First-principles data

Task: estimate the r2SCAN result for GdCuSi [P63/mmc].
Answer: ε$_{1}$ at 633 nm -4.8 and imaginary part of the dielectric function at 633 nm 9.6